Ca-Cu-Zn compound Ca$_2$Cu$_3$Zn (R$\bar{3}$m) by SevenNet-0 (machine-learned potential) -> cell volume V (hexagonal axes, Z = 3) 329.3 Å³
Cu-Au-Ni-In compound CuAu$_2$NiIn (P3m1) by LDA -> cell volume V (5 atoms) 83.25 Å³